Na<sub>2</sub>PbSe<sub>2</sub>O<sub>8</sub> (R-3m, rhombohedral)
functional: DFT-r2SCAN
volume of the unit cell (hexagonal axes, Z = 3): 532.8 Å³
volume per atom: 13.66 Å³

BaMg2AsBi (P3m1)
functional: PET-OMat-S (machine-learned potential)
volume of the unit cell: 156.4 Å³
number of formula units Z: 1

K-In-Ga compound KIn<sub>2</sub>Ga (F-43m, cubic)
functional: PET-MAD-S 1.6 (machine-learned potential)
volume of the unit cell: 429.5 Å³
number of atoms in the cell: 16

PbMg<sub>7</sub>S<sub>6</sub>Se<sub>2</sub> (P3m1, trigonal)
functional: r2SCANh
volume of the unit cell (16 atoms): 394.9 Å³